Calculated properties

scandium hafnium tungsten oxide (ScHfWO6) [#102] by r2SCAN+U → E_f -3.21 eV/atom
CdCu2SiTe2Se2 [#42] by r2SCAN with spin–orbit coupling (remark: The undoped crystal's own electrons and holes change the coefficient by 10 μV/K or more up to 10¹⁸ per cm³ at 600 K and up to 10¹⁹ at 900 K, and the second set's often at heavier doping and lower temperature too. Those values, of which some even have their sign reversed, hang on the gap, and on giving electrons and holes the same relaxation time. r2SCAN usually makes a gap too narrow. HSE06 gives these bands a gap of 1.08 eV) → intrinsic Scc(300 K) -580 μV/K, intrinsic Scc(600 K) -293 μV/K, intrinsic Scc(900 K) -216 μV/K